r2SCAN+DMFT at 600 K with no U on the anions, paramagnetic, at long wavelengths run on SrV4O10 (P-1) finished: long-wave refractive index by DMFT = 2.545